Calculated properties

With rVV10, we obtain for ZrTa3Ge4Te4 (space group I4mm, No. 107) a unit cell volume (24 atoms) of 558.1 Å³.
Calculations on chalcopyrite CuTlS2 (space group I-42d, No. 122) with PET-OMAD-S (machine-learned potential) yield a unit cell volume of 348.2 Å³, a number of atoms in the cell of 16 and a volume per atom of 21.76 Å³.
Calculations on Zr2AlC MAX phase with r2SCAN yield a unit cell volume (8 atoms) of 139.2 Å³.
With r2SCAN, we obtain for Cs5F4I (space group C2/m, No. 12) a unit cell volume (20 atoms) of 681.7 Å³.
Calculations on Mg3NbCo8 (space group P3m1, No. 156) with r2SCAN yield a unit cell volume (Z = 1) of 156.4 Å³.
With EAM (force field), we obtain for TiTa2AlCo8 (space group P3m1, No. 156) a unit cell volume (Z = 1) of 156.9 Å³.
Calculations on L10 PdPt with SevenNet-0 (machine-learned potential) yield a unit cell volume (2 atoms) of 31.12 Å³ and a volume per atom of 15.56 Å³.
Calculations on Na6CdGe2 (space group C2/m) with r2SCAN+SOC yield a unit cell volume (18 atoms) of 469.8 Å³.
Calculations on LiAlPI (space group P63mc, No. 186) with PBEsol yield a unit cell volume of 206.2 Å³ and a number of atoms in the cell of 8.
Calculations on SnC3Si12 (space group P3m1, No. 156) with GFN1-xTB (tight binding) yield a unit cell volume (Z = 1) of 288.4 Å³.
With r2SCAN+U+rVV10, we obtain for Cs3NaMn2Cl9 (space group P-3m1) a unit cell volume (15 atoms) of 399.6 Å³.
Calculations on Ga2AlP2As (space group P-3m1, No. 164) with PET-OMAD-S (machine-learned potential) yield a unit cell volume (6 atoms) of 102.1 Å³.
With r2SCAN, we obtain for BaC2O4 (space group P-1, No. 2) a unit cell volume of 200.9 Å³ and a number of atoms in the cell of 14.
Calculations on CaPd2As2 (space group I4/mmm, No. 139) with revPBE yield a unit cell volume (10 atoms) of 202.8 Å³ and a volume per atom of 20.28 Å³.
Calculations on GeSi2N4 (space group P21/m, No. 11) with PBEsol yield a unit cell volume (14 atoms) of 155.1 Å³.
Calculations on La4AsS7 (space group P-4m2) with HISS yield a unit cell volume (Z = 1) of 272.1 Å³.